Calculated properties

Q: What does DFT-r2SCAN give for Mg16AgAl12 (R3m)?
A: The distance to the convex hull is 18 meV/atom, the cohesive energy (E_coh) is 2.54 eV per atom, the total DOS at the Fermi energy is 0.30 per eV per atom, the unrenormalized Sommerfeld coefficient γ0 is 20.9 mJ/(mol K²) and the calculated density is 2.40 g cm⁻³.

Task: estimate the DFT-r2SCAN result for Y6Co2Pd (Immm).
Answer: distance to the convex hull 44 meV/atom, cohesive energy (E_coh) 4.47 eV per atom, total DOS at the Fermi energy 0.90 per eV per atom, unrenormalized Sommerfeld coefficient γ0 19.08 mJ/(mol K²) and calculated density 5.74 g cm⁻³

Q: What does DFT-r2SCAN give for La9Al3O2 (P-3m1)?
A: The distance to the convex hull is 78 meV/atom, the cohesive energy (E_coh) is 4.74 eV per atom, the total DOS at the Fermi energy is 0.66 per eV per atom, the unrenormalized Sommerfeld coefficient γ0 is 21.8 mJ/(mol K²) and the calculated density is 5.85 g cm⁻³.

Task: estimate the DFT-r2SCAN result for HfRhZn (Cmcm).
Answer: distance to the convex hull 0.0 meV/atom, cohesive energy (E_coh) 5.17 eV per atom, total DOS at the Fermi energy 0.42 per eV per atom, unrenormalized Sommerfeld coefficient γ0 2.97 mJ/(mol K²), calculated density 11.66 g cm⁻³ and formation energy per atom including spin-orbit coupling -0.744 eV per atom

Task: estimate the r2SCAN+rVV10 result for RbPtUTe3 (Cmcm).
Answer: distance to the convex hull 43 meV/atom, cohesive energy (E_coh) 4.34 eV per atom, total DOS at the Fermi energy 0.37 per eV per atom, unrenormalized Sommerfeld coefficient γ0 5.16 mJ/(mol K²), calculated density 7.81 g cm⁻³ and formation energy per atom including spin-orbit coupling -0.916 eV per atom

Task: estimate the DFT-r2SCAN result for Sr2Pd4InSi3 (P-4m2).
Answer: distance to the convex hull 47 meV/atom, cohesive energy (E_coh) 4.35 eV per atom, total DOS at the Fermi energy 0.51 per eV per atom, unrenormalized Sommerfeld coefficient γ0 11.9 mJ/(mol K²) and calculated density 6.79 g cm⁻³

Q: What does DFT-r2SCAN give for TiRhPt4 (C2/m)?
A: The distance to the convex hull is 44 meV/atom, the cohesive energy (E_coh) is 6.07 eV per atom, the total DOS at the Fermi energy is 0.78 per eV per atom, the unrenormalized Sommerfeld coefficient γ0 is 11.10 mJ/(mol K²), the calculated density is 17.29 g cm⁻³ and the formation energy per atom including spin-orbit coupling is -0.587 eV per atom.

Q: What does DFT-r2SCAN give for YMg7Cu5 (Imm2)?
A: The distance to the convex hull is 51 meV/atom, the cohesive energy (E_coh) is 2.82 eV per atom, the total DOS at the Fermi energy is 0.45 per eV per atom, the unrenormalized Sommerfeld coefficient γ0 is 13.9 mJ/(mol K²) and the calculated density is 4.21 g cm⁻³.

Task: estimate the DFT-r2SCAN result for MnPd6Cu5 (Cmmm).
Answer: distance to the convex hull 0.0 meV/atom, cohesive energy (E_coh) 4.16 eV per atom, total DOS at the Fermi energy 0.25 per eV per atom, unrenormalized Sommerfeld coefficient γ0 7.0 mJ/(mol K²) and calculated density 10.38 g cm⁻³

Task: estimate the DFT-r2SCAN result for V2IrN (R3m).
Answer: distance to the convex hull 55 meV/atom, cohesive energy (E_coh) 6.24 eV per atom, total DOS at the Fermi energy 0.73 per eV per atom, unrenormalized Sommerfeld coefficient γ0 6.84 mJ/(mol K²), calculated density 11.45 g cm⁻³ and formation energy per atom including spin-orbit coupling -0.927 eV per atom

Q: What does DFT-r2SCAN give for V15Pt (Pm-3m)?
A: The distance to the convex hull is 0.0 meV/atom, the cohesive energy (E_coh) is 4.88 eV per atom, the total DOS at the Fermi energy is 1.28 per eV per atom, the unrenormalized Sommerfeld coefficient γ0 is 48.3 mJ/(mol K²), the calculated density is 7.45 g cm⁻³ and the formation energy per atom including spin-orbit coupling is -0.151 eV per atom.

Task: estimate the DFT-r2SCAN result for La5Al2Sb (I4/mcm).
Answer: distance to the convex hull 27 meV/atom, cohesive energy (E_coh) 4.29 eV per atom, total DOS at the Fermi energy 0.85 per eV per atom, unrenormalized Sommerfeld coefficient γ0 15.92 mJ/(mol K²), calculated density 5.71 g cm⁻³ and formation energy per atom including spin-orbit coupling -0.620 eV per atom

Q: What does DFT-r2SCAN give for Sr2Ni3IrGe4 (P-4m2)?
A: The distance to the convex hull is 38 meV/atom, the cohesive energy (E_coh) is 4.55 eV per atom, the total DOS at the Fermi energy is 0.48 per eV per atom, the unrenormalized Sommerfeld coefficient γ0 is 11.3 mJ/(mol K²), the calculated density is 7.90 g cm⁻³ and the formation energy per atom including spin-orbit coupling is -0.529 eV per atom.

Task: estimate the r2SCAN+U result for Ni3O4 (C2/m).
Answer: distance to the convex hull 57 meV/atom, total DOS at the Fermi energy 0.03 per eV per atom, unrenormalized Sommerfeld coefficient γ0 0.56 mJ/(mol K²) and calculated density 5.79 g cm⁻³

Task: estimate the DFT-r2SCAN result for NiPtCu3 (Pnma).
Answer: distance to the convex hull 57 meV/atom, cohesive energy (E_coh) 4.47 eV per atom, total DOS at the Fermi energy 0.59 per eV per atom, unrenormalized Sommerfeld coefficient γ0 7.00 mJ/(mol K²), calculated density 12.18 g cm⁻³ and formation energy per atom including spin-orbit coupling -0.064 eV per atom

Q: What does DFT-r2SCAN give for BaY4Al5 (P4/mmm)?
A: The distance to the convex hull is 105 meV/atom, the cohesive energy (E_coh) is 4.00 eV per atom, the total DOS at the Fermi energy is 0.45 per eV per atom, the unrenormalized Sommerfeld coefficient γ0 is 10.6 mJ/(mol K²) and the calculated density is 4.10 g cm⁻³.

Q: What does DFT-r2SCAN give for Pd2Ag4Au5 (C2/m)?
A: The distance to the convex hull is 65 meV/atom, the cohesive energy (E_coh) is 3.39 eV per atom, the total DOS at the Fermi energy is 0.29 per eV per atom, the unrenormalized Sommerfeld coefficient γ0 is 7.6 mJ/(mol K²), the calculated density is 14.17 g cm⁻³ and the formation energy per atom including spin-orbit coupling is -0.047 eV per atom.

Task: estimate the DFT-r2SCAN result for Rh2InTe (P2_1/c).
Answer: distance to the convex hull 43 meV/atom, cohesive energy (E_coh) 4.30 eV per atom, total DOS at the Fermi energy 0.30 per eV per atom, unrenormalized Sommerfeld coefficient γ0 2.80 mJ/(mol K²), calculated density 9.85 g cm⁻³ and formation energy per atom including spin-orbit coupling -0.404 eV per atom

Q: What does DFT-r2SCAN give for Sc4GeC2Bi (P-6m2)?
A: The distance to the convex hull is 10 meV/atom, the cohesive energy (E_coh) is 5.46 eV per atom, the total DOS at the Fermi energy is 0.33 per eV per atom, the unrenormalized Sommerfeld coefficient γ0 is 6.24 mJ/(mol K²), the calculated density is 5.68 g cm⁻³ and the formation energy per atom including spin-orbit coupling is -0.760 eV per atom.

Q: What does DFT-r2SCAN give for Pd14PtAg (Amm2)?
A: The distance to the convex hull is 25 meV/atom, the cohesive energy (E_coh) is 4.11 eV per atom, the total DOS at the Fermi energy is 1.22 per eV per atom, the unrenormalized Sommerfeld coefficient γ0 is 45.9 mJ/(mol K²), the calculated density is 12.29 g cm⁻³ and the formation energy per atom including spin-orbit coupling is 0.006 eV per atom.

Q: What does DFT-r2SCAN give for Zr5MnZn4 (P4/mmm)?
A: The distance to the convex hull is 31 meV/atom, the cohesive energy (E_coh) is 4.01 eV per atom, the total DOS at the Fermi energy is 0.49 per eV per atom, the unrenormalized Sommerfeld coefficient γ0 is 11.5 mJ/(mol K²) and the calculated density is 6.95 g cm⁻³.

Q: What does DFT-r2SCAN give for Sc2PtAl (Pmm2)?
A: The distance to the convex hull is 75 meV/atom, the cohesive energy (E_coh) is 5.23 eV per atom, the total DOS at the Fermi energy is 0.36 per eV per atom, the unrenormalized Sommerfeld coefficient γ0 is 3.40 mJ/(mol K²), the calculated density is 7.02 g cm⁻³ and the formation energy per atom including spin-orbit coupling is -0.892 eV per atom.

Q: What does DFT-r2SCAN give for Sc4Sb3P (Cmmm)?
A: The distance to the convex hull is 48 meV/atom, the cohesive energy (E_coh) is 4.61 eV per atom, the total DOS at the Fermi energy is 0.15 per eV per atom, the unrenormalized Sommerfeld coefficient γ0 is 2.88 mJ/(mol K²), the calculated density is 5.04 g cm⁻³ and the formation energy per atom including spin-orbit coupling is -1.217 eV per atom.

Task: estimate the r2SCAN+U result for BaYMn2O6 (C2/m).
Answer: distance to the convex hull 60 meV/atom, total DOS at the Fermi energy 0.12 per eV per atom, unrenormalized Sommerfeld coefficient γ0 2.9 mJ/(mol K²) and calculated density 6.18 g cm⁻³

Task: estimate the DFT-r2SCAN result for BaAu5 (R32).
Answer: distance to the convex hull 200 meV/atom, cohesive energy (E_coh) 3.48 eV per atom, total DOS at the Fermi energy 0.27 per eV per atom, unrenormalized Sommerfeld coefficient γ0 3.90 mJ/(mol K²), calculated density 13.34 g cm⁻³ and formation energy per atom including spin-orbit coupling -0.265 eV per atom

Task: estimate the DFT-r2SCAN result for Zr4AuZnC2 (P-6m2).
Answer: distance to the convex hull 100 meV/atom, cohesive energy (E_coh) 6.03 eV per atom, total DOS at the Fermi energy 0.61 per eV per atom, unrenormalized Sommerfeld coefficient γ0 11.44 mJ/(mol K²), calculated density 7.94 g cm⁻³ and formation energy per atom including spin-orbit coupling -0.678 eV per atom

Task: estimate the DFT-r2SCAN result for NdB2C2 (P4/mbm).
Answer: distance to the convex hull 0.0 meV/atom, total DOS at the Fermi energy 0.19 per eV per atom, unrenormalized Sommerfeld coefficient γ0 2.25 mJ/(mol K²) and calculated density 5.68 g cm⁻³

Q: What does DFT-r2SCAN give for Zr3Au2Zn7 (R-3m)?
A: The distance to the convex hull is 34 meV/atom, the cohesive energy (E_coh) is 3.21 eV per atom, the total DOS at the Fermi energy is 0.52 per eV per atom, the unrenormalized Sommerfeld coefficient γ0 is 14.6 mJ/(mol K²), the calculated density is 9.36 g cm⁻³ and the formation energy per atom including spin-orbit coupling is -0.370 eV per atom.

Q: What does DFT-r2SCAN give for YCu2Ga2 (P4/nmm)?
A: The distance to the convex hull is 1 meV/atom, the cohesive energy (E_coh) is 4.00 eV per atom, the total DOS at the Fermi energy is 0.45 per eV per atom, the unrenormalized Sommerfeld coefficient γ0 is 5.35 mJ/(mol K²) and the calculated density is 7.03 g cm⁻³.

Q: What does DFT-r2SCAN give for Fe4Ni15Al (P4/mmm)?
A: The distance to the convex hull is 0.0 meV/atom, the cohesive energy (E_coh) is 4.79 eV per atom, the total DOS at the Fermi energy is 0.54 per eV per atom, the unrenormalized Sommerfeld coefficient γ0 is 25.4 mJ/(mol K²) and the calculated density is 8.63 g cm⁻³.

Task: estimate the DFT-r2SCAN result for Rh3Zn3Sb (R-3m).
Answer: distance to the convex hull 70 meV/atom, cohesive energy (E_coh) 3.74 eV per atom, total DOS at the Fermi energy 0.49 per eV per atom, unrenormalized Sommerfeld coefficient γ0 8.05 mJ/(mol K²), calculated density 9.46 g cm⁻³ and formation energy per atom including spin-orbit coupling -0.410 eV per atom

Task: estimate the DFT-r2SCAN result for ScNiPt2 (I4/mmm).
Answer: distance to the convex hull 108 meV/atom, cohesive energy (E_coh) 5.84 eV per atom, total DOS at the Fermi energy 0.69 per eV per atom, unrenormalized Sommerfeld coefficient γ0 6.52 mJ/(mol K²), calculated density 13.63 g cm⁻³ and formation energy per atom including spin-orbit coupling -0.811 eV per atom